Simulation summary

With r2SCANh, we obtain for Pb3(PO4)2 (P3) a net magnetization of 0.00 μB per atom.
Calculations on monoclinic Be2HgTe3 (No. 9) with HSEsol yield an E_f of -0.40 eV atom⁻¹.
Calculations on tetragonal ordered MgIn0.25Ga3.75 (No. 123) with DFT (r2SCAN) yield an unscreened free-carrier plasma energy ħω_p of 8.53 eV, a minimum unscreened plasma energy over polarizations of 7.88 eV, a lowest-energy plasmon of 13.46 eV, a quasi-static Q_LSPR (−ε1/ε2) at 633 nm of 2.4, a solar-weighted absorptance of an optically thick sample of 10 % and a visible light transmission (VLT) through a 10 nm film of 10 %.
Calculations on tetragonal In2La2Ca (No. 127) with DFT (r2SCAN) yield a principal component of the electric field gradient at the calcium site of 3.23 ×10²¹ V/m², a calcium electric field gradient (EFG) asymmetry parameter of 0.00, a Ca quadrupolar coupling constant CQ (absolute value) of 3.18 MHz, a max. NQR freq. (Ca) of 0.682 MHz, a principal component of the electric field gradient at the lanthanum site of 10.7 ×10²¹ V/m² and a lanthanum electric field gradient (EFG) asymmetry parameter of 0.39.
With DFT (PBEsol), we obtain for Li3GaN2 (Ia-3) (-3% biaxial strain in the (110) plane, other dimensions held) an electron effective mass m* of 0.38 m0.
With DFT (r2SCAN), we obtain for monoclinic CuPtCa4 (No. 15) an ωp of 2.97 eV, a Fermi velocity vF (rms) of 4.32 ×10⁵ m/s, a λ × ρ0 of 25.7 ×10⁻¹⁶ Ω m², a minimum unscreened plasma frequency of 2.50 eV, a ħω_p (max) of 3.57 eV and a best-axis ρλ of 18.8 ×10⁻¹⁶ Ω m².
With r2SCAN and r2SCAN+rVV10, we obtain for triclinic Al2MgTe3Se (No. 1) (remark: signs depend on the cell's orientation) a linear electrooptic coefficient r41 (electronic only) of 2.40 pm/V, a linear electrooptic coefficient r52 (electronic only) of 2.38 pm/V, a linear electrooptic coefficient r63 (electronic only) of 2.47 pm/V, a linear electrooptic coefficient r23 (electronic only) of 0.64 pm/V, a linear electrooptic coefficient r51 (electronic only) of -0.63 pm/V and a linear electrooptic coefficient r13 (electronic only) of -0.65 pm/V.
Calculations on monoclinic CuGe2As3 (No. 9) with DFT (r2SCAN) yield a shear modulus μ of 42.5 GPa, an E of 107 GPa, a Poisson ratio (ν) of 0.25, a density ρ of 5.46 g cm⁻³, a bulk modulus B of 72.4 GPa and an AU of 0.48.
In the lab, CuAlSe2 (chalcopyrite, I-42d) shows a bulk modulus of 84 GPa. With r2SCAN+rVV10, we obtain for CuAu-ordered CuAlSe2 (P-4m2) a slope of Eg versus pressure of -14.7 meV/GPa, a calculated change in band gap per unit volumetric strain of 0.34 eV, a calculated aV (lowest direct gap) of 0.34 eV and a bulk modulus B of 23.5 GPa.
With r2SCAN+rVV10 with HSE06 band edges, we obtain for the L10 MnPt(001)/tetragonal Zn3P2(001) contact (remark: this method failed a lab check: a barrier's change between two metals on one substrate) an electron barrier height of 0.678 eV and a hole barrier height of 0.493 eV.
With SevenNet-l3i5 (machine-learned potential), we obtain for rhombohedral Mg3HgS3Te (No. 160) a K0 of 46 GPa.
With r2SCAN+rVV10, we obtain for orthorhombic La4SbSe2S (No. 74) a resistivity × MFP, worst axis of 28.2 ×10⁻¹⁶ Ω m².
With r2SCAN+rVV10, we obtain for orthorhombic MnLiCs2S4 (No. 70) a net magnetization of 0.00 μB per atom.
With DFT (r2SCAN), we obtain for AgIr2O6 (P-31m) a paramagnetic Curie temperature θp of 60 K.
Calculations on monoclinic MoVAuO6 (No. 11) with r2SCAN+U yield a net magnetization of 0.00 μB per atom.
Calculations on a (110) slab of GaCoMnNb (with a thickness of about 10 Å) with DFT (r2SCAN) yield a DOS near EF (about ±0.2 eV) of 0.771 states/eV per atom, a spin polarization near EF of -23.67 % and a maximum atom-resolved spin moment of 3.720 μ_B.